Computed values

1. PuTiCl6 [C2/m]: r2SCAN+U+rVV10 intralayer electron effective mass 3.3 m_e, electron DOS effective mass 3.6 m_e, conduction-band effective DOS at room temperature 1.7e+20 cm^-3, CB1–CB2 separation within the CBM spin channel 0.07 eV, separation between E_c↑ and E_c↓ 0.85 eV, in-plane m_h* 45 m_e
2. MnPaI6 [C2/m]: r2SCAN+U+rVV10 intralayer electron effective mass 4.8 m_e, electron DOS effective mass 5.3 m_e, conduction-band effective DOS at room temperature 3e+20 cm^-3, CB1–CB2 separation within the CBM spin channel 0.00 eV, separation between E_c↑ and E_c↓ 0.47 eV, hole DOS effective mass 22 m_e
3. CaSn3S4 [Pm]: r2SCAN+rVV10 intralayer electron effective mass 0.20 m_e, electron DOS effective mass 0.36 m_e, conduction-band effective DOS at room temperature 5.4e+18 cm^-3, energy separation to the next conduction band 0.44 eV, hole effective mass 0.21 m_e, in-plane m_h* 0.17 m_e
4. InSbI4 [C2/m]: r2SCAN+rVV10 intralayer electron effective mass 0.36 m_e, electron DOS effective mass 1.1 m_e, conduction-band effective DOS at room temperature 2.8e+19 cm^-3, energy separation to the next conduction band 0.35 eV, hole effective mass 0.88 m_e, in-plane m_h* 0.75 m_e
5. Co2PoO3Cl2 [P21/m]: r2SCAN+U+rVV10 intralayer electron effective mass 6.7 m_e, electron DOS effective mass 9.5 m_e, conduction-band effective DOS at room temperature 7.3e+20 cm^-3, CB1–CB2 separation within the CBM spin channel 0.00 eV, hole effective mass 2.9 m_e, in-plane m_h* 2.4 m_e
6. C6H5N2NaO6 [C2]: r2SCAN+rVV10 intralayer electron effective mass 13 m_e, electron DOS effective mass 9.0 m_e, conduction-band effective DOS at room temperature 6.8e+20 cm^-3, energy separation to the next conduction band 0.09 eV, hole effective mass 3.5 m_e, in-plane m_h* 2.4 m_e
7. LiCO2Br [Pmmn]: r2SCAN+rVV10 intralayer electron effective mass 0.56 m_e, electron DOS effective mass 0.52 m_e, conduction-band effective DOS at room temperature 9.5e+18 cm^-3, energy separation to the next conduction band 0.60 eV, hole effective mass 4.2 m_e, in-plane m_h* 2.8 m_e
8. Rh2SeSCl2 [Cm]: r2SCAN+rVV10 intralayer electron effective mass 0.49 m_e, electron DOS effective mass 0.97 m_e, conduction-band effective DOS at room temperature 2.4e+19 cm^-3, energy separation to the next conduction band 0.58 eV, hole effective mass 1.6 m_e, in-plane m_h* 1.7 m_e
9. SmYS2Br2 [Pmm2]: r2SCAN+rVV10 intralayer electron effective mass 0.98 m_e, electron DOS effective mass 1.3 m_e, conduction-band effective DOS at room temperature 3.6e+19 cm^-3, energy separation to the next conduction band 0.20 eV, hole effective mass 0.55 m_e, in-plane m_h* 0.37 m_e
10. ScTaS4 [P2/m]: r2SCAN+rVV10 intralayer electron effective mass 0.29 m_e, electron DOS effective mass 0.91 m_e, conduction-band effective DOS at room temperature 2.2e+19 cm^-3, energy separation to the next conduction band 1.10 eV, hole effective mass 0.60 m_e, in-plane m_h* 1.5 m_e
11. C5H6NO7V3 [P21]: r2SCAN+rVV10 intralayer electron effective mass 35 m_e, electron DOS effective mass 18 m_e, conduction-band effective DOS at room temperature 2e+21 cm^-3, CB1–CB2 separation within the CBM spin channel 0.00 eV, in-plane m_h* 38 m_e, hole DOS effective mass 12 m_e
12. LaBi5O9 [Cm]: r2SCAN intralayer electron effective mass 0.81 m_e, electron DOS effective mass 2.4 m_e, conduction-band effective DOS at room temperature 9.2e+19 cm^-3, energy separation to the next conduction band 1.09 eV, hole effective mass 3.6 m_e, in-plane m_h* 2.4 m_e